Compound	Space group	Method	Remark	Result
monoclinic V₂Cs₄Se₇	C2/m	r2SCAN+rVV10	-	hole effective mass at 20° from the c* axis 0.29 m_0; m*h,b 0.72 m_0; hole band mass in a direction inclined at 20° to [100] 11 m_0
rhombohedral MnAuO₂	R-3m	r2SCAN meta-GGA	doubtful	calculated bandgap 0.00 eV